the study of adsorption in HSE06 (starting from r²SCAN's structures) gives a MAX-phase Ti<sub>2</sub>GaC(10-10) slab an adsorption energy of H by HSE06 of -0.793 eV.
the study of adsorption in HSE06 (starting from r²SCAN's structures) gives a Ba<sub>2</sub>ZnUO<sub>6</sub>(110) slab (Fm-3m, no. 225) an adsorption energy of H by HSE06 of -0.85 eV.